Computed values

CaY2S3 (space group C2/m) | r2SCAN | width of the clear window above the lowest plasmon: 1.42 eV | width of the hyperbolic range of photon energy: 0.00 eV | chroma C*: 82 | lightness L*: 78 | redness a*: 6 | yellowness b*: 82